Calculations on hexagonal BN(0001) covered by monoclinic Cu₆Sn₅(110) with r²SCAN+rVV10 yield a shortest distance across of 2.28 Å and an interface dipole of 1.04 eV.
With r²SCAN+rVV10, we obtain for rhombohedral Al₂O₃(112̄3) covered by tetragonal MnIr(110) a shortest distance across of 2.02 Å and an interface dipole of 1.26 eV.
With r²SCAN+rVV10, we obtain for P63/mmc Mg(10-11) on Fm-3m CaO(100) a shortest distance across of 2.12 Å and an interface dipole of 2.81 eV.
Calculations on rhombohedral Bi₂Se₃(0001) covered by hexagonal Os(0001) with r²SCAN+rVV10 yield a shortest distance across of 2.52 Å and an interface dipole of 0.751 eV.